PBE predicts that intermetallic CuWMoAl (space group F-43m) (remark: doubtful: it includes the strain energy of another functional's geometry) has an energy of formation of 0.17 eV/atom.

r²SCAN+rVV10 predicts that LaI (space group R-3m) has an energy of formation of -1.21 eV/atom.

r2SCAN gives intermetallic BaSrAuBi (space group F-43m) an energy of formation of -1.00 eV/atom.

r2SCAN predicts that tavorite-type lithium titanyl phosphate has an energy of formation of -2.83 eV/atom.